Calculations on BaIrO4 [P-1] with DFT-r2SCAN yield an elastic constant (C24) of 11.0 GPa, an elastic constant (C25) of -3.0 GPa, an elastic constant (C26) of -12.5 GPa, an elastic constant (C34) of 17.3 GPa, an elastic constant (C35) of -7.0 GPa and an elastic constant (C36) of 6.5 GPa.
Calculations on AgAu2O4 [I41/a] with DFT-r2SCAN yield an elastic constant (C11) of 185 GPa, an elastic constant (C12) of 79.1 GPa, an elastic constant (C13) of 67.4 GPa, an elastic constant (C33) of 187 GPa, an elastic constant (C44) of 36.7 GPa and an elastic constant (C66) of 38.3 GPa.
With DFT-r2SCAN, we obtain for La3AuGeS7 [P63] an elastic constant (C11) of 112 GPa, an elastic constant (C12) of 39.3 GPa, an elastic constant (C13) of 46.2 GPa, an elastic constant (C33) of 108 GPa and an elastic constant (C44) of 33.1 GPa.
With DFT-r2SCAN, we obtain for YFeC2 [Cc] an elastic constant (C11) of 271 GPa, an elastic constant (C12) of 107 GPa, an elastic constant (C13) of 79.0 GPa, an elastic constant (C22) of 277 GPa, an elastic constant (C23) of 80.6 GPa and an elastic constant (C33) of 385 GPa.
With DFT-r2SCAN, we obtain for Ba4Mg3In2 [C2/m] an elastic constant (C44) of 15.6 GPa, an elastic constant (C55) of 9.5 GPa, an elastic constant (C66) of 14.5 GPa, an elastic constant (C15) of 1.7 GPa, an elastic constant (C25) of -1.5 GPa and an elastic constant (C35) of 0.9 GPa.
Calculations on SrCu(CO3)2 [P-1] with DFT-r2SCAN yield an elastic constant (C11) of 210 GPa, an elastic constant (C12) of 67.3 GPa, an elastic constant (C13) of 56.8 GPa, an elastic constant (C22) of 86.0 GPa, an elastic constant (C23) of 46.2 GPa and an elastic constant (C33) of 77.0 GPa.
With DFT-r2SCAN, we obtain for Y4MgS7 [Cm] an elastic constant (C44) of 28.7 GPa, an elastic constant (C55) of 32.7 GPa, an elastic constant (C66) of 49.0 GPa, an elastic constant (C15) of -5.1 GPa, an elastic constant (C25) of 1.7 GPa and an elastic constant (C35) of -2.2 GPa.
With r2SCAN+rVV10, we obtain for Y4GeTe4 [C2/m] an elastic constant (C11) of 77.8 GPa, an elastic constant (C12) of 30.5 GPa, an elastic constant (C13) of 19.5 GPa, an elastic constant (C22) of 95.2 GPa, an elastic constant (C23) of 15.6 GPa and an elastic constant (C33) of 104 GPa.
With DFT-r2SCAN, we obtain for YbGaGe [P6_3/mmc] an elastic constant (C11) of 131 GPa, an elastic constant (C12) of 47.3 GPa, an elastic constant (C13) of 45.5 GPa, an elastic constant (C33) of 56.1 GPa and an elastic constant (C44) of 52.4 GPa.
Calculations on VFe4Ir [C2/m] with DFT-r2SCAN yield an elastic constant (C11) of 281 GPa, an elastic constant (C12) of 139 GPa, an elastic constant (C13) of 121 GPa, an elastic constant (C22) of 291 GPa, an elastic constant (C23) of 138 GPa and an elastic constant (C33) of 318 GPa.
With r2SCAN+U, we obtain for Ba2CrZrO6 [I4/mmm] an elastic constant (C11) of 323 GPa, an elastic constant (C12) of 106 GPa, an elastic constant (C13) of 94.9 GPa, an elastic constant (C33) of 297 GPa, an elastic constant (C44) of 107 GPa and an elastic constant (C66) of 108 GPa.
With DFT-r2SCAN, we obtain for Ca2As2O7 [P-1] an elastic constant (C11) of 187 GPa, an elastic constant (C12) of 56.3 GPa, an elastic constant (C13) of 68.0 GPa, an elastic constant (C22) of 194 GPa, an elastic constant (C23) of 41.3 GPa and an elastic constant (C33) of 144 GPa.
Calculations on TaNb4Mo5 [P4/mmm] with DFT-r2SCAN yield an elastic constant (C11) of 396 GPa, an elastic constant (C12) of 147 GPa, an elastic constant (C13) of 148 GPa, an elastic constant (C33) of 397 GPa, an elastic constant (C44) of 57.3 GPa and an elastic constant (C66) of 56.8 GPa.
Calculations on VMo4Rh5 [Pmmm] with DFT-r2SCAN yield an elastic constant (C11) of 558 GPa, an elastic constant (C12) of 189 GPa, an elastic constant (C13) of 98.1 GPa, an elastic constant (C22) of 474 GPa, an elastic constant (C23) of 191 GPa and an elastic constant (C33) of 552 GPa.
Calculations on Ac2PH2Cl [P-3m1] with DFT-r2SCAN yield an elastic constant (C11) of 132 GPa, an elastic constant (C12) of 35.1 GPa, an elastic constant (C13) of 32.0 GPa, an elastic constant (C33) of 66.1 GPa, an elastic constant (C44) of 39.4 GPa and an elastic constant (C14) of -8.9 GPa.
Calculations on TlLa5S8 [I-4] with DFT-r2SCAN yield an elastic constant (C16) of -8.1 GPa.
Calculations on CaZnFe(AsO4)2(O2) [P-1] with r2SCAN+U yield an elastic constant (C44) of 45.0 GPa, an elastic constant (C55) of 42.2 GPa, an elastic constant (C66) of 41.6 GPa, an elastic constant (C14) of -14.1 GPa, an elastic constant (C15) of -14.5 GPa and an elastic constant (C16) of 7.4 GPa.
Calculations on CdI2-type VI2 with r2SCAN+U+rVV10 yield an elastic constant (C11) of 59.2 GPa, an elastic constant (C12) of 14.6 GPa, an elastic constant (C13) of 8.3 GPa, an elastic constant (C33) of 23.5 GPa, an elastic constant (C44) of 6.6 GPa and an elastic constant (C14) of -2.7 GPa.
Calculations on V4FePt5 [P4/mmm] with DFT-r2SCAN yield an elastic constant (C11) of 537 GPa, an elastic constant (C12) of 77.0 GPa, an elastic constant (C13) of 157 GPa, an elastic constant (C33) of 421 GPa, an elastic constant (C44) of 150 GPa and an elastic constant (C66) of 72.8 GPa.
With DFT-r2SCAN, we obtain for BeSe [P4_2/mnm] an elastic constant (C11) of 107 GPa, an elastic constant (C12) of 57.8 GPa, an elastic constant (C13) of 42.4 GPa, an elastic constant (C33) of 163 GPa, an elastic constant (C44) of 46.4 GPa and an elastic constant (C66) of 30.5 GPa.
With DFT-r2SCAN, we obtain for Sr4Au3Sn [Pmm2] an elastic constant (C44) of 18.4 GPa, an elastic constant (C55) of 13.6 GPa and an elastic constant (C66) of 27.4 GPa.
Calculations on NdPd2Ge [Pnma] with DFT-r2SCAN yield an elastic constant (C44) of 27.2 GPa, an elastic constant (C55) of 49.9 GPa and an elastic constant (C66) of 40.1 GPa.
With r2SCAN+rVV10, we obtain for Ag3Bi3MnSe8 [R-3m] an elastic constant (C11) of 92.4 GPa, an elastic constant (C12) of 42.4 GPa, an elastic constant (C13) of 42.5 GPa, an elastic constant (C33) of 70.5 GPa, an elastic constant (C44) of 18.6 GPa and an elastic constant (C14) of -4.3 GPa.
Calculations on WMoO4 [Cmmm] with r2SCAN+U yield an elastic constant (C44) of 71.2 GPa, an elastic constant (C55) of 158 GPa and an elastic constant (C66) of 31.9 GPa.